Computed values

Al on Zn's site in Sr2ZnN2 in I4/mmm was studied in r2SCAN with HSE06 band edges, where its zero phonon line (hole capture at charge 0) equals 1.05 eV, its mean phonon energy (hole capture at charge 0) equals 45 meV and its classical barrier to nonradiative capture (hole capture at charge 0) equals 0.08 eV.
Within r2SCAN+rVV10 with HSE06 band edges, a Sb atom occupying a Sn lattice site in SnCdAg2Se2S2 in Fmm2, No. 42 is found to have a zero phonon line (hole capture at charge 0) of 0.66 eV, a relaxation energy (hole capture at charge 0) of 0.26 eV, a mean phonon energy (hole capture at charge 0) of 26 meV, a lower bound on the Huang Rhys factor (hole capture at charge 0) of 9.8, a classical barrier to nonradiative capture (hole capture at charge 0) of 0.16 eV and an emission peak if radiative (hole capture at charge 0) of 0.41 eV.
Within r2SCAN with HSE06 band edges, the Ag self-interstitial in Ag3PS4 in Pmn2_1, No. 31 is found to have a zero phonon line (hole capture at charge -1) of 1.33 eV, a relaxation energy (hole capture at charge -1) of 0.53 eV, a mean phonon energy (hole capture at charge -1) of 24 meV, a classical barrier to nonradiative capture (hole capture at charge -1) of 0.30 eV, an emission peak if radiative (hole capture at charge -1) of 0.80 eV and an emission width at 300 K (hole capture at charge -1) of 0.40 eV.
Within r2SCAN with HSE06 band edges, interstitial Ag in β-Ga2O3 in C2/m is found to have a zero phonon line (electron capture at charge +2) of 3.02 eV, a relaxation energy (electron capture at charge +2) of 0.70 eV, an emission peak if radiative (electron capture at charge +2) of 2.32 eV and an emission width at 300 K (electron capture at charge +2) of 0.56 eV.